DFT results

Ba₃SrPt₂O₉ [P-3m1] | r²SCAN | E_above_hull 36 meV/atom | atomisation energy per atom 4.94 eV atom⁻¹ | density of states at the Fermi level 0.53 per eV per atom | γ_bare 18.8 mJ/(mol K²) | theoretical density 7.71 g/cm³ | E_form (SOC) -1.977 eV atom⁻¹
SrAg₂GaGe [I4mm] | r²SCAN | E_above_hull 30 meV/atom | atomisation energy per atom 3.21 eV atom⁻¹ | density of states at the Fermi level 0.37 per eV per atom | γ_bare 4.30 mJ/(mol K²) | theoretical density 6.86 g/cm³
Na2CeSnBr8 [P2/m] | r²SCAN+rVV10 | E_above_hull 82 meV/atom | atomisation energy per atom 3.34 eV atom⁻¹ | density of states at the Fermi level 0.71 per eV per atom | γ_bare 20.0 mJ/(mol K²) | theoretical density 4.05 g/cm³ | E_form (SOC) -1.502 eV atom⁻¹
Sr3Al2Ge2 [Immm] | r²SCAN | E_above_hull 0.0 meV/atom | atomisation energy per atom 3.51 eV atom⁻¹ | density of states at the Fermi level 0.27 per eV per atom | γ_bare 4.41 mJ/(mol K²) | theoretical density 3.87 g/cm³
TaTeSe [P3m1] | r²SCAN+rVV10 | E_above_hull 50 meV/atom | atomisation energy per atom 5.15 eV atom⁻¹ | density of states at the Fermi level 0.63 per eV per atom | γ_bare 4.44 mJ/(mol K²) | theoretical density 8.72 g/cm³ | E_form (SOC) -0.628 eV atom⁻¹
KWTeO₆ [P-31c] | r²SCAN | E_above_hull 117 meV/atom | atomisation energy per atom 4.87 eV atom⁻¹ | density of states at the Fermi level 0.18 per eV per atom | γ_bare 3.78 mJ/(mol K²) | theoretical density 5.14 g/cm³ | E_form (SOC) -1.733 eV atom⁻¹
Dy₃Rh₃Ga₈ [Immm] | r²SCAN | E_above_hull 37 meV/atom | density of states at the Fermi level 0.51 per eV per atom | γ_bare 16.9 mJ/(mol K²) | theoretical density 9.07 g/cm³
YCuPO [P4/nmm] | r²SCAN | E_above_hull 49 meV/atom | atomisation energy per atom 5.50 eV atom⁻¹ | density of states at the Fermi level 0.34 per eV per atom | γ_bare 3.20 mJ/(mol K²) | theoretical density 5.42 g/cm³